[r2SCAN+U] triclinic CsNiOs2O8 [P-1]: abs(m_spin) on Ni (SOC) = 1.57 μ_B, abs(m_spin) on Os (SOC) = 0.44 μ_B, total spin mag. moment incl. SO coupling = 0.93 μB per formula unit
[r2SCAN+rVV10] monoclinic Tl2TcI4Br2 [C2/m]: abs(m_spin) on Tc (SOC) = 2.13 μ_B
[r2SCAN+U] NiFeSnO4 [Imma]: abs(m_spin) on Ni (SOC) = 1.68 μ_B, abs(m_spin) on Fe (SOC) = 3.33 μ_B
[r2SCAN+U] rhombohedral KAg2PuCl6 [R-3]: abs(m_spin) on Pu (SOC) = 4.56 μ_B, total spin mag. moment incl. SO coupling = 4.85 μB per formula unit
[r2SCAN+U+rVV10] triclinic BiCu2Br6 [P-1]: abs(m_spin) on Cu (SOC) = 0.26 μ_B
[r2SCAN+U] tetragonal RbBaPuO4 [I4mm]: abs(m_spin) on Pu (SOC) = 2.51 μ_B
[r²SCAN] Tl2Cu(SeO4)2·6H2O [P21/c]: abs(m_spin) on Cu (SOC) = 0.75 μ_B, total spin mag. moment incl. SO coupling = 1.00 μB per formula unit
[r²SCAN] tetragonal Hf4FeP [P4/mcc]: abs(m_spin) on Fe (SOC) = 1.98 μ_B, total spin mag. moment incl. SO coupling = 0.97 μB per formula unit
[r2SCAN+U] trigonal MnTiWO6 [P-31c]: abs(m_spin) on Mn (SOC) = 4.28 μ_B
[r²SCAN] tetragonal MnIr3 [I4/mmm]: abs(m_spin) on Mn (SOC) = 3.51 μ_B
[r²SCAN] tetragonal Pt2NiGa [I4/mmm]: abs(m_spin) on Ni (SOC) = 0.84 μ_B
[r2SCAN+rVV10] PuHCl5 [C2/c]: abs(m_spin) on Pu (SOC) = 3.67 μ_B, total spin mag. moment incl. SO coupling = 3.85 μB per formula unit
[r²SCAN] orthorhombic W2Co5Rh [Amm2]: abs(m_spin) on Co (SOC) = 1.20 μ_B, abs(m_spin) on Rh (SOC) = 0.16 μ_B
[r²SCAN] monoclinic Cm2O2(SO4) [C2/c]: Cm-site μ_spin magnitude (incl. SO coupling) = 6.20 μ_B
[r2SCAN+U] orthorhombic LuNpO3 [Pnma]: abs(m_spin) on Np (SOC) = 3.23 μ_B
[r2SCAN+rVV10] monoclinic Rb2PaI4Cl2 [C2/m]: abs(m_spin) on Pa (SOC) = 0.86 μ_B, total spin mag. moment incl. SO coupling = 0.94 μB per formula unit
[r2SCAN+rVV10] rhombohedral EuZrSb2 [R-3m]: abs(m_spin) on Eu (SOC) = 6.73 μ_B
[r²SCAN] cubic UCu5 [F-43m]: abs(m_spin) on U (SOC) = 1.97 μ_B
[r²SCAN] monoclinic Ca3YPu2N6 [C2/m]: abs(m_spin) on Pu (SOC) = 3.18 μ_B, abs(m_spin) on N (SOC) = 0.13 μ_B, total spin mag. moment incl. SO coupling = 6.70 μB per formula unit
[r2SCAN+rVV10] Hg2MnTi2S6 [C2/m]: abs(m_spin) on Mn (SOC) = 2.90 μ_B, total spin mag. moment incl. SO coupling = 2.78 μB per formula unit
[r2SCAN+U] K2NaPuCl6 [P21/c]: abs(m_spin) on Pu (SOC) = 4.54 μ_B, total spin mag. moment incl. SO coupling = 4.85 μB per formula unit
[r²SCAN] orthorhombic MgMnSn [Pnma]: abs(m_spin) on Mn (SOC) = 4.00 μ_B
[r2SCAN+rVV10] monoclinic RbMgPuTe3 [P21/m]: abs(m_spin) on Pu (SOC) = 4.76 μ_B
[r²SCAN] monoclinic Na3U2PuS6 [C2/m]: abs(m_spin) on U (SOC) = 2.34 μ_B, abs(m_spin) on Pu (SOC) = 4.71 μ_B, total spin mag. moment incl. SO coupling = 10.62 μB per formula unit